{"compound": "Li₅Fe₇O₁₂", "space_group": "P2/m", "method": "r2SCAN+U", "volume of the conventional unit cell (24 atoms) [Å³]": 224.2}
{"compound": "SnGeF₆", "space_group": "R3̄", "method": "r2SCAN+rVV10", "volume of the conventional unit cell (hexagonal axes) [Å³]": 289.2, "number of formula units Z": 3}
{"compound": "W₂Pt", "space_group": "I4/mcm", "method": "MACE-MPA-0 (machine-learned potential)", "volume of the conventional unit cell [Å³]": 192.6, "number of atoms in the cell": 12}
{"compound": "NbReO₆", "space_group": "R3", "method": "r2SCAN+rVV10", "volume of the conventional unit cell (hexagonal axes, Z = 3) [Å³]": 312.2}
{"compound": "CaGeSi", "space_group": "R3m", "method": "GGA-PBE", "volume of the conventional unit cell (hexagonal axes) [Å³]": 211.0, "number of atoms in the cell": 9, "volume per atom [Å³]": 23.44}
{"compound": "monoclinic HfO₂", "method": "PET-OMAD-S (machine-learned potential)", "volume of the conventional unit cell [Å³]": 135.9, "number of atoms in the cell": 12}
{"compound": "BaSrO₂", "space_group": "Pmmn", "method": "r²SCAN", "volume of the conventional unit cell (8 atoms) [Å³]": 153.6}
{"compound": "YTeO", "space_group": "Cmce", "method": "r²SCAN", "volume of the conventional unit cell [Å³]": 498.7, "number of atoms in the cell": 24}
{"compound": "La₄Mn", "space_group": "P3̄m1", "method": "r²SCAN", "volume of the conventional unit cell [Å³]": 172.6, "number of formula units Z": 1}
{"compound": "TaRu3", "space_group": "P63/mmc", "method": "PET-MAD-S 1.6 (machine-learned potential)", "volume of the conventional unit cell [Å³]": 116.4, "number of atoms in the cell": 8}
{"compound": "Mo₂Pt", "space_group": "I4₁/amd", "method": "r²SCAN", "volume of the conventional unit cell (24 atoms) [Å³]": 367.4}
{"compound": "CrMoO₆", "space_group": "Amm2", "method": "rev-vdW-DF2", "volume of the conventional unit cell (Z = 2) [Å³]": 194.8}
{"compound": "Ca₂In", "space_group": "Cmcm", "method": "DFT-LDA", "remark": "doubtful: the cell's symmetry or starting geometry may have kept it from a lower structure", "volume of the conventional unit cell (Z = 4) [Å³]": 362.6, "volume per atom [Å³]": 30.22}
{"compound": "Al₄C₃", "space_group": "P3̄m1", "method": "r²SCAN", "volume of the conventional unit cell [Å³]": 80.08, "number of atoms in the cell": 7}
{"compound": "Y₂Ir₃In", "space_group": "R3̄m", "method": "r²SCAN", "volume of the conventional unit cell (hexagonal axes, 18 atoms) [Å³]": 343.6, "volume per atom [Å³]": 19.09}
{"compound": "MgZnO₂", "space_group": "P4/mmm", "method": "r²SCAN", "volume of the conventional unit cell [Å³]": 38.08, "number of formula units Z": 1}
{"compound": "PtCuAgSb", "space_group": "F-43m", "method": "r²SCAN", "volume of the conventional unit cell [Å³]": 270.9, "number of atoms in the cell": 16}
{"compound": "KVTe3", "space_group": "C2221", "method": "r²SCAN", "volume of the conventional unit cell (20 atoms) [Å³]": 632.7}
{"compound": "NbCoIrAl", "space_group": "F4̄3m", "method": "r²SCAN", "volume of the conventional unit cell [Å³]": 230.1, "number of formula units Z": 4}
{"compound": "CoNiTi₂O₆", "space_group": "R3", "method": "rigid-ion Morse (force field)", "volume of the conventional unit cell (hexagonal axes, 30 atoms) [Å³]": 314.8}
{"compound": "VRuCoCd", "space_group": "P4mm", "method": "GGA-PBEsol", "volume of the conventional unit cell (Z = 1) [Å³]": 54.98}
{"compound": "B2 NiTi", "space_group": "Pm3̄m", "method": "RPBE", "volume of the conventional unit cell (2 atoms) [Å³]": 28.22, "volume per atom [Å³]": 14.11}
{"compound": "zinc-blende TiC", "space_group": "F-43m", "method": "SCAN", "volume of the conventional unit cell [Å³]": 105.2, "number of formula units Z": 4}
{"compound": "W₂RuPt", "space_group": "I4/mmm", "method": "r2SCAN+SOC", "volume of the conventional unit cell (Z = 2) [Å³]": 119.5}